{"formula": "RuMnNbTi", "sg": "P4mm", "case": "(110)-oriented surface, 10.7 Å slab", "xc": "PBEsol", "work function [eV]": 4.6}